First-principles data

C17H17ClN2O3 (P-1)
functional: r2SCAN+rVV10 shifted to the HSE06 gap
refractive index at 589 nm (at 52° from a): 1.68
refractive index at 589 nm (at 23° from c): 1.74
refractive index at 589 nm (at 30° from b): 1.97

Y4N2Te3 (Pnna)
functional: r2SCAN+rVV10 shifted to the HSE06 gap
refractive index at 589 nm (along a): 2.85
refractive index at 589 nm (along b): 3.09
refractive index at 589 nm (along c): 3.07

Ba3Mn2HfO9 (P63/mmc)
functional: r2SCAN+U shifted to the HSE06 gap
refractive index at 589 nm (across c): 2.25
refractive index at 589 nm (along c): 2.33

ZrCdLi2Se4 (P2/m)
functional: r2SCAN shifted to the HSE06 gap
refractive index at 589 nm (at 30° from a): 3.05
refractive index at 589 nm (along b): 3.41
refractive index at 589 nm (at 10° from c): 3.68

Cd2SiS4 (I-42m)
functional: r2SCAN+rVV10 shifted to the HSE06 gap
refractive index at 589 nm (across c): 2.33
refractive index at 589 nm (along c): 2.28

davidlloydite (Zn3(AsO4)2·4H2O)
functional: r2SCAN shifted to the HSE06 gap
refractive index at 589 nm (at 34° from b): 1.67
refractive index at 589 nm (at 32° from a): 1.68
refractive index at 589 nm (at 21° from c): 1.70

ZrY2Cs2Se6 (C2/m)
functional: r2SCAN+rVV10 shifted to the HSE06 gap
refractive index at 589 nm (perpendicular to the ab plane): 2.40
refractive index at 589 nm (along a): 2.66
refractive index at 589 nm (along b): 2.67

N4H4O4 (P21/c)
functional: r2SCAN+rVV10 shifted to the HSE06 gap
refractive index at 589 nm (along b): 1.56
refractive index at 589 nm (at 25° from c): 1.79
refractive index at 589 nm (at 15° from a): 1.97

Hf2ON2 (P21/c)
functional: r2SCAN shifted to the HSE06 gap
refractive index at 589 nm (at 6° from a): 2.64
refractive index at 589 nm (along b): 2.76
refractive index at 589 nm (nearly perpendicular to the ab plane): 2.78

Na2TcF7 (C2/c)
functional: r2SCAN shifted to the HSE06 gap
refractive index at 589 nm (at 9° from c): 1.57
refractive index at 589 nm (along b): 1.60
refractive index at 589 nm (nearly perpendicular to the bc plane): 1.61

Tl3Sm2TmSe6 (C2/m)
functional: r2SCAN+rVV10 shifted to the HSE06 gap
refractive index at 589 nm (along b): 2.98
refractive index at 589 nm (along a): 2.98
refractive index at 589 nm (perpendicular to the ab plane): 3.08

Fe2AgRbBr8 (P-3)
functional: r2SCAN+U+rVV10 shifted to the HSE06 gap
refractive index at 589 nm (across c): 2.29
refractive index at 589 nm (along c): 2.22

YO (Pmmn)
functional: r2SCAN shifted to the HSE06 gap
refractive index at 589 nm (along a): 2.11
refractive index at 589 nm (along b): 3.09
refractive index at 589 nm (along c): 2.38

PbN2I2 (C2/m)
functional: r2SCAN shifted to the HSE06 gap+SOC
refractive index at 589 nm (along c): 2.33
refractive index at 589 nm (along b): 2.55
refractive index at 589 nm (along a): 2.58

Mo2LaF11 (Ibam)
functional: r2SCAN+U shifted to the HSE06 gap
refractive index at 589 nm (along a): 1.65
refractive index at 589 nm (along b): 1.66
refractive index at 589 nm (along c): 1.64

K4CeY3S8 (R-3m)
functional: r2SCAN+rVV10 shifted to the HSE06 gap
refractive index at 589 nm (across c): 2.08
refractive index at 589 nm (along c): 1.99

FrPd2S3 (R-3m)
functional: r2SCAN+rVV10 shifted to the HSE06 gap
refractive index at 589 nm (across c): 4.51
refractive index at 589 nm (along c): 2.86

C6H8Cl2F3N3 (Cmcm)
functional: r2SCAN+rVV10 shifted to the HSE06 gap
refractive index at 589 nm (along a): 1.82
refractive index at 589 nm (along b): 1.89
refractive index at 589 nm (along c): 1.61

CuGd2KS4 (Cmcm)
functional: r2SCAN shifted to the HSE06 gap
refractive index at 589 nm (along a): 2.56
refractive index at 589 nm (along b): 2.48
refractive index at 589 nm (along c): 2.66

Ag2AuPSe4 (I-4)
functional: r2SCAN+rVV10 shifted to the HSE06 gap
refractive index at 589 nm (across c): 3.79
refractive index at 589 nm (along c): 3.98

Fe(AsF3)2(AsF6)2 (P21/c)
functional: r2SCAN+U+rVV10 shifted to the HSE06 gap
refractive index at 589 nm (at 15° from a): 1.51
refractive index at 589 nm (along b): 1.51
refractive index at 589 nm (at 59° from c): 1.53

Sr2OBrCl (C2/m)
functional: r2SCAN+rVV10 shifted to the HSE06 gap
refractive index at 589 nm (at 14° from a): 1.76
refractive index at 589 nm (along b): 1.77
refractive index at 589 nm (at 53° from c): 1.80

KAg2CeCl8 (P-1)
functional: r2SCAN+rVV10 shifted to the HSE06 gap
refractive index at 589 nm (at 22° from a): 0.57
refractive index at 589 nm (at 39° from c): 2.00
refractive index at 589 nm (at 14° from b): 2.14

CdAgKSe2 (Cmme)
functional: r2SCAN+rVV10 shifted to the HSE06 gap
refractive index at 589 nm (along a): 2.50
refractive index at 589 nm (along b): 2.68
refractive index at 589 nm (along c): 2.47

SrRhIrP2 (P3221)
functional: r2SCAN shifted to the HSE06 gap
refractive index at 589 nm (across c): 4.15
refractive index at 589 nm (along c): 3.00

MgCaBaSe3 (Cmcm)
functional: r2SCAN+rVV10 shifted to the HSE06 gap
refractive index at 589 nm (along a): 2.35
refractive index at 589 nm (along b): 2.34
refractive index at 589 nm (along c): 2.35

C22H28I2N4O2PtS2 (P-1)
functional: r2SCAN+rVV10 shifted to the HSE06 gap
refractive index at 589 nm (at 41° from a): 1.78
refractive index at 589 nm (at 40° from b): 2.00
refractive index at 589 nm (at 18° from c): 2.02

Ru3LuO9 (P21/m)
functional: r2SCAN shifted to the HSE06 gap
refractive index at 589 nm (along b): 4.14
refractive index at 589 nm (at 37° from a): 4.14
refractive index at 589 nm (at 41° from c): 4.85

C6H4BrNO (P21/c)
functional: r2SCAN+rVV10 shifted to the HSE06 gap
refractive index at 589 nm (at 3° from c): 1.57
refractive index at 589 nm (along b): 1.89
refractive index at 589 nm (nearly perpendicular to the bc plane): 2.11

BiLiNa2Br6 (R3)
functional: r2SCAN+rVV10 shifted to the HSE06 gap
refractive index at 589 nm (across c): 2.06
refractive index at 589 nm (along c): 2.01

NpSr2O5 (C2/c)
functional: r2SCAN shifted to the HSE06 gap
refractive index at 589 nm (at 4° from c): 1.89
refractive index at 589 nm (along b): 1.96
refractive index at 589 nm (nearly perpendicular to the bc plane): 2.00

Na2Sc2ZrS6 (C2/m)
functional: r2SCAN shifted to the HSE06 gap
refractive index at 589 nm (perpendicular to the ab plane): 2.38
refractive index at 589 nm (along a): 2.72
refractive index at 589 nm (along b): 2.73